Simulation summary

r2SCAN gives ZnRhLa3 (C2/m, #12) a cell volume V (20 atoms) of 562.6 Å³ and a volume per atom of 28.13 Å³.
vdW-DF-C09 predicts that Mn2GeBr6 (C2/m, #12) has a unit cell volume of 484.1 Å³ and a number of atoms in the cell of 18.
GFN1-xTB (tight binding) gives Al3GaPAs3 (Pmm2, #25) a volume of the unit cell (8 atoms) of 175.7 Å³.
rev-vdW-DF2 predicts that Sn3TiS5Te3 (P3m1, #156) has a cell volume V (12 atoms) of 304.8 Å³.
WC gives Tl2CsH3F6 (C2/m, #12) a unit cell volume (Z = 2) of 484.4 Å³ and a volume per atom of 20.18 Å³.
PET-OMAD-S (machine-learned potential) gives VP (I41md) a unit cell volume of 103.2 Å³ and a number of atoms in the cell of 8.
LDA gives Mo4NbTi (P-3m1, #164) a volume of the conventional unit cell of 91.89 Å³ and a number of atoms in the cell of 6.
BLYP gives AlRh2Ta (Fm-3m, #225) a unit cell volume of 253.0 Å³, a number of formula units Z of 4 and a volume per atom of 15.81 Å³.
LDA gives Rb2AgSbCl6 (Fm-3m) a unit cell volume of 1103 Å³ and a number of formula units Z of 4.
LDA predicts that BaCaN4 (C2/m) has a unit cell volume (12 atoms) of 171.6 Å³ and a volume per atom of 14.30 Å³.
PET-OMat-S (machine-learned potential) predicts that Co3Fe5B8 (Cm, #8) has a cell volume V of 252.0 Å³, a number of formula units Z of 2 and a volume per atom of 7.874 Å³.
r2SCAN gives Ta5N6 (P-62m, #189) a unit cell volume (Z = 1) of 135.4 Å³.
PET-MAD-S 1.6 (machine-learned potential) predicts that Ca3Ag2Zn (Cmmm) has a conventional cell volume of 296.9 Å³ and a number of atoms in the cell of 12.
r2SCAN gives AuPd (I41/amd, #141) a unit-cell volume of 129.4 Å³ and a number of formula units Z of 4.
r2SCAN+rVV10 predicts that ZrCe3K3S8 (R-3m, #166) has a cell volume V (hexagonal axes, 45 atoms) of 1287 Å³.
r2SCAN+D3(BJ)-ATM predicts that AgCu2Al (P-6m2) has a unit-cell volume of 63.32 Å³ and a number of atoms in the cell of 4.